Computed values

Formula; Space group; Theory; Result
UCuP2; I4/mmm; PBEsol; conventional cell volume (16 atoms) 252.1 Å³
AlNiLa; P-62m; MACE-MPA-0 (machine-learned potential); conventional cell volume (Z = 3) 181.4 Å³
VCsOBr2Cl2; C2; HSE06; "conventional cell volume 461.3 Å³; number of atoms in the cell 14"
AgSbF6 (silver hexafluoroantimonate(V)); Fm-3m; PBEsol; "conventional cell volume 635.1 Å³; number of formula units Z 4"
ordered Sr0.5Ca0.5Sb2; P-1; r2SCAN-L; "conventional cell volume (12 atoms) 371.6 Å³; volume per atom 30.97 Å³"
GaCu7K40O16Se8; Imm2; HSEsol; "conventional cell volume (Z = 2) 3817 Å³; volume per atom 26.51 Å³"
HgO (mercury(II) oxide); P63mc; PBE; "conventional cell volume (Z = 2) 74.37 Å³; volume per atom 18.59 Å³"
BiPSe2I2; Pm; r2SCAN+D3(BJ); "conventional cell volume 196.0 Å³; number of atoms in the cell 6"